{"formula": "AlLiP4O12", "sg": "Pbcn, No. 60", "xc": "r2SCAN shifted to the HSE06 gap", "index of refraction along a at a wavelength of 589 nm": 1.53, "n (E ∥ b, λ = 589 nm)": 1.53, "refractive index n_c at 589 nm": 1.55}
{"formula": "Sc2S3O12", "sg": "R-3c, No. 167", "case": "electron carriers", "xc": "HSE06 with spin–orbit coupling", "remark": "The electrons are so heavy that they may hop rather than move in bands, which the calculation assumes", "thermoelectric power at 900 K and a carrier density of 1e+18 cm⁻³ [μV K⁻¹]": -867, "thermoelectric power at 900 K and a carrier density of 1e+19 cm⁻³ [μV K⁻¹]": -669, "thermoelectric power at 900 K and a carrier density of 1e+20 cm⁻³ [μV K⁻¹]": -471, "thermoelectric power at 900 K and a carrier density of 1e+21 cm⁻³ [μV K⁻¹]": -275}